Crystal & Space group & Method & Reflectivity at 450 nm [%] & Reflectivity at 550 nm [%] & Reflectivity at 633 nm [%] & Reflectivity at 650 nm [%] \\
\hline
cubic LaMgCu4 & F-43m & r2SCAN & 52 & 57 & 63 & 65 \\
monoclinic Au(SeH)Se & C2/m & r2SCAN+rVV10 & 37 & 42 & 45 & 45 \\